trigonal B2NP in P-3m1 by r2SCAN+rVV10 -> cell volume 85.75 Å³, number of formula units Z 2
tetragonal FeGa2Se4 in I-42m by r²SCAN -> cell volume 339.9 Å³, number of formula units Z 2
trigonal potassium dithionate (K2S2O6) in P321 by r²SCAN -> cell volume (30 atoms) 521.1 Å³
Tl2WCl6 in Fm-3m by GGA-PBEsol -> cell volume (Z = 4) 902.4 Å³, volume per atom 25.07 Å³
BaBiO3 in P-1 by SevenNet-l3i5 (machine-learned potential) -> cell volume (Z = 2) 172.3 Å³, volume per atom 17.23 Å³
orthorhombic LuFeH5 in Cmcm by r²SCAN -> cell volume 205.0 Å³, number of formula units Z 4, volume per atom 7.320 Å³
monoclinic NaGaBi in C2/m by r²SCAN -> cell volume (Z = 4) 347.8 Å³
rhombohedral CaAgAl4Ge2 in R-3m by PET-OMat-S (machine-learned potential) -> cell volume (hexagonal axes) 499.2 Å³, number of atoms in the cell 24
monoclinic Ge5C7 in Cm by PET-MAD-S 1.6 (machine-learned potential) -> cell volume 297.4 Å³, number of formula units Z 2
orthorhombic Ce5ON4 in Immm by r²SCAN -> cell volume 327.0 Å³, number of atoms in the cell 20
trigonal ScGa2N3 in P3m1 by r²SCAN -> cell volume (6 atoms) 74.30 Å³, volume per atom 12.38 Å³
rhombohedral Ti2Pd2AlP in R3m by GGA-PBE -> cell volume (hexagonal axes, 18 atoms) 309.9 Å³
rhombohedral tristrontium dibismuthide (Sr3Bi2) in R-3c by MACE-MPA-0 (machine-learned potential) -> cell volume (hexagonal axes, Z = 6) 1392 Å³, volume per atom 46.40 Å³
monoclinic Tl2ZnBr4 in P21/m by r2SCAN+rVV10 -> cell volume 443.1 Å³, number of atoms in the cell 14, volume per atom 31.65 Å³
tetragonal Cs2IrFCl5 in I4mm by r²SCAN -> cell volume (18 atoms) 531.3 Å³, volume per atom 29.52 Å³
In3N2As in P3m1 by GGA-PBEsol -> cell volume 228.1 Å³, number of atoms in the cell 12, volume per atom 19.01 Å³